Computed values

Within r2SCAN, LaIr2In7 (I4/mmm) is found to have a reflectance (450 nm) of 48 %, a reflectance (550 nm) of 54 %, a reflectance (633 nm) of 62 % and a reflectance (650 nm) of 62 %.
Mg6Zn2In (Immm) was studied in r2SCAN, where its reflectance (450 nm) equals 85 %, its reflectance (550 nm) equals 84 %, its reflectance (633 nm) equals 84 % and its reflectance (650 nm) equals 84 %.